First-principles data

tetragonal erbium manganese silicide ErMn2Si2 (space group I4/mmm, #139); r²SCAN, quasi-harmonic to first order; mean linear thermal expansion coefficient at 300 K from r2SCAN: 9.2 ppm/°C; mean linear CTE (300–1000 K, r2SCAN): 10.1 ppm/°C; Grüneisen γ (300 K, r²SCAN): 1.50; constant-volume thermal pressure coefficient at 300 K from the r2SCAN functional: 3.57 MPa/K